First-principles data

Task: estimate the HSE06+D3(BJ) result for TiTeSe$_{2}$ (space group Pm, monoclinic) (remark: doubtful: the average over energy may be far from the value at the Fermi level itself, and can even change the other way).
Answer: N(E) within ~0.2 eV of E$_{F}$ 0.097 states/eV per atom